First-principles data

In the lab, BaI2 (Pnma) shows a density of 5.15 g/cm³ (printed as specific gravity). When cubic barium iodide (BaI₂) (Fm3̄m) is calculated with HSE06 hybrid DFT, the calculated minimum direct band gap is 4.50 eV, the calculated electronic band gap E_g with SOC included is 4.43 eV, the calculated density is 4.52 g/cm3 and the decomposition energy ΔE_d (compound minus competing phases) is -298 meV per atom.
When P42/mnm SnO2(100) on P-4m2 Si3Ge(110) [diamond structure (100)] is calculated with r2SCAN+rVV10, the work of separation (WoS) is 2.35 J/m^2, the shortest interatomic distance across the interface is 1.62 Å and the interfacial dipole energy is 1.04 eV.
We ran r2SCAN+rVV10 on ZnO (0001)A (P6₃mc)/NaScO₂ (0001) (R3̄m) and found that its work of separation (WoS) is 1.75 J/m^2, its shortest interatomic distance across the interface is 2.02 Å and its interfacial dipole energy is 3.71 eV.
When Ti2VO5 (Cm) is calculated with r2SCAN+U, the calculated density is 4.05 g/cm3.